Computed values

Compound & Space group & Case & Theory & Remark & Result \\
\hline
Tl$_2$Sc$_2$ZrSe$_6$ & C2/m & - & r2SCAN+rVV10 & - & calculated band gap E$_g$ 0.94 eV \\
AgHg$_2$GaSe$_2$S$_2$ & Fmm2 & - & HSE06 & - & calculated band gap E$_g$ 0.89 eV \\
BaNdCuO$_2$(BO$_3$) & P4bm & temp. 600 K & r2SCAN & - & median mean free path of heat-carrying phonons 6.7 nm; v$_{median}$ of heat-carrying phonons 2.7 km/s; thermal-conductivity-weighted median phonon lifetime 2.8 ps \\
ScPdAg$_2$ & Pmmn & - & r2SCAN & - & CIE L* 73; colour parameter a* 1; CIE b* -2; C*$_{ab}$ 3 \\
Mn$_2$GeS$_4$ & Pnma & - & r2SCAN & - & calculated band gap E$_g$ 1.12 eV \\
CaSc$_2$O$_4$ & Pnma & +4.5% [010] uniaxial strain & PBEsol & - & m$_h$* (harmonic average over directions) 1.769 m_e; E$_{strained}$ − E$_{unstrained}$ 19.74 meV per atom; uniaxial normal stress (compression negative) 11.93 GPa \\
CoPtO2 & R-3m & - & r2SCAN+U & - & CIE L* 68; colour parameter a* 5; CIE b* -7; C*$_{ab}$ 8 \\
Se-Sb-Si glass (15 at.% Sb and 15 at.% Si, balance Se) & - & - & r2SCAN+rVV10 & a learned potential made the glass & density (d) 4.183 g/cm^3; Young's modulus 13.849 GPa; mean coordination 2.517; average bond length 2.435 Å; formation energy E$_f$ -0.238 eV atom⁻¹ \\
Na$_2$MnS$_3$ & C2/m & - & r2SCAN & - & electron m* at 2° relative to [101] 1.7 m_e; electron effective mass along b 2.6 m_e; electron m* at 2° relative to [10−1] 6.3 m_e \\
InSeO3F & P2_1/m & - & HSEsol+SOC & - & V/N 14.6 Å³ per atom \\
HfRh$_4$In$_3$ & I4/mmm & - & r2SCAN & - & electric field gradient V$_{zz}$ at Hf -3.47 ×10²¹ V/m²; electric field gradient asymmetry η at the hafnium nucleus 0.00; magnitude of C$_Q$(Hf) 283 MHz; highest zero-field quadrupole resonance frequency of the Hf nuclei 60.5 MHz; electric field gradient V$_{zz}$ at Rh -1.67 ×10²¹ V/m²; electric field gradient asymmetry η at the rhodium nucleus 0.86 \\
DyGa2 & P6/mmm & - & r2SCAN & - & orbital-resolved DOS at E$_F$ for Dy 5d (eV⁻¹ per Dy atom) 0.69; orbital-resolved DOS at E$_F$ for Ga 4s (eV⁻¹ per Ga atom) 0.011; orbital-resolved DOS at E$_F$ for Ga 4p (eV⁻¹ per Ga atom) 0.16 \\